Simulation summary

| Crystal | Space group | Functional | Result |
|---|---|---|---|
| Sr2SnBiN | P4/mmm | r2SCAN+rVV10 | convex hull distance ΔE_hull 99 meV/atom; atomisation energy per atom 3.66 eV/atom; total density of states (TDOS) at E_F 0.24 per eV per atom; bare Sommerfeld coefficient 2.90 mJ/(mol K²); mass density 6.63 g cm⁻³; formation energy E_f calculated with spin–orbit coupling (SOC) -0.711 eV/atom |
| TaNbMo intermetallic | Fmm2, #42 | r2SCAN | convex hull distance ΔE_hull 67 meV/atom; atomisation energy per atom 6.74 eV/atom; total density of states (TDOS) at E_F 0.86 per eV per atom; bare Sommerfeld coefficient 6.06 mJ/(mol K²); mass density 11.94 g cm⁻³; formation energy E_f calculated with spin–orbit coupling (SOC) -0.070 eV/atom |
| MgZn2Ga | Cmcm | r2SCAN | convex hull distance ΔE_hull 31 meV/atom; atomisation energy per atom 1.97 eV/atom; total density of states (TDOS) at E_F 0.18 per eV per atom; bare Sommerfeld coefficient 1.68 mJ/(mol K²); mass density 5.57 g cm⁻³ |
| Sc3Ga4 | Immm | r2SCAN | convex hull distance ΔE_hull 28 meV/atom; atomisation energy per atom 3.99 eV/atom; total density of states (TDOS) at E_F 0.48 per eV per atom; bare Sommerfeld coefficient 7.98 mJ/(mol K²); mass density 5.26 g cm⁻³ |
| BaSr3Sb3 (barium strontium antimonide) | P2_13, #198 | r2SCAN+rVV10 | convex hull distance ΔE_hull 50 meV/atom; atomisation energy per atom 3.58 eV/atom; total density of states (TDOS) at E_F 0.91 per eV per atom; bare Sommerfeld coefficient 15.05 mJ/(mol K²); mass density 4.97 g cm⁻³; formation energy E_f calculated with spin–orbit coupling (SOC) -1.241 eV/atom |
| Sc2Mo4Si5 | Ibam | r2SCAN | convex hull distance ΔE_hull 33 meV/atom; atomisation energy per atom 5.56 eV/atom; total density of states (TDOS) at E_F 0.46 per eV per atom; bare Sommerfeld coefficient 12.0 mJ/(mol K²); mass density 6.11 g cm⁻³ |
| TiCoAl intermetallic | Pnma, #62 | r2SCAN | convex hull distance ΔE_hull 132 meV/atom; atomisation energy per atom 4.75 eV/atom; total density of states (TDOS) at E_F 0.53 per eV per atom; bare Sommerfeld coefficient 3.72 mJ/(mol K²); mass density 5.39 g cm⁻³ |
| HfNb3Zn8 | P3m1 | r2SCAN | convex hull distance ΔE_hull 15 meV/atom; atomisation energy per atom 3.35 eV/atom; total density of states (TDOS) at E_F 0.49 per eV per atom; bare Sommerfeld coefficient 13.8 mJ/(mol K²); mass density 8.98 g cm⁻³; formation energy E_f calculated with spin–orbit coupling (SOC) -0.231 eV/atom |
| Cs4RbAg3F12 (cesium rubidium silver fluoride) | I4/mmm, #139 | r2SCAN | convex hull distance ΔE_hull 13 meV/atom; atomisation energy per atom 3.33 eV/atom; total density of states (TDOS) at E_F 0.06 per eV per atom; bare Sommerfeld coefficient 2.6 mJ/(mol K²); mass density 5.09 g cm⁻³ |
| V4Ru5Zn | P4/mmm | r2SCAN | convex hull distance ΔE_hull 19 meV/atom; atomisation energy per atom 5.51 eV/atom; total density of states (TDOS) at E_F 0.73 per eV per atom; bare Sommerfeld coefficient 17.2 mJ/(mol K²); mass density 9.61 g cm⁻³ |
| Cs2CmBr6 | P-3m1, #164 | r2SCAN+rVV10 | convex hull distance ΔE_hull 73 meV/atom; atomisation energy per atom 3.43 eV/atom; total density of states (TDOS) at E_F 0.63 per eV per atom; bare Sommerfeld coefficient 1.79 ×10⁻⁴ k_B/K per atom; mass density 5.10 g cm⁻³; total magnetic moment 6 μB per formula unit |
| Sr2MgPt2In3 | Cm | r2SCAN | convex hull distance ΔE_hull 7 meV/atom; atomisation energy per atom 3.77 eV/atom; total density of states (TDOS) at E_F 0.40 per eV per atom; bare Sommerfeld coefficient 7.52 mJ/(mol K²); mass density 7.90 g cm⁻³; formation energy E_f calculated with spin–orbit coupling (SOC) -0.768 eV/atom |
| AgGa5Al2 intermetallic | P1, #1 | r2SCAN | convex hull distance ΔE_hull 98 meV/atom; atomisation energy per atom 2.94 eV/atom; total density of states (TDOS) at E_F 0.33 per eV per atom; bare Sommerfeld coefficient 6.16 mJ/(mol K²); mass density 5.99 g cm⁻³ |
| Ag6SnSb (silver tin antimonide) | Pmm2, #25 | r2SCAN | convex hull distance ΔE_hull 36 meV/atom; atomisation energy per atom 2.85 eV/atom; total density of states (TDOS) at E_F 0.22 per eV per atom; bare Sommerfeld coefficient 4.08 mJ/(mol K²); mass density 9.63 g cm⁻³; formation energy E_f calculated with spin–orbit coupling (SOC) 0.033 eV/atom |
| MoPt2Ge3 (molybdenum platinum germanide) | Pmc2_1, #26 | r2SCAN | convex hull distance ΔE_hull 0.0 meV/atom; atomisation energy per atom 5.15 eV/atom; total density of states (TDOS) at E_F 0.21 per eV per atom; bare Sommerfeld coefficient 3.06 mJ/(mol K²); mass density 12.23 g cm⁻³; formation energy E_f calculated with spin–orbit coupling (SOC) -0.360 eV/atom |
| Cu5Sn2Te7 (copper tin telluride) | C2, #5 | r2SCAN+rVV10 | convex hull distance ΔE_hull 0.0 meV/atom; atomisation energy per atom 3.38 eV/atom; total density of states (TDOS) at E_F 0.28 per eV per atom; bare Sommerfeld coefficient 9.2 mJ/(mol K²); mass density 6.23 g cm⁻³; formation energy E_f calculated with spin–orbit coupling (SOC) -0.156 eV/atom |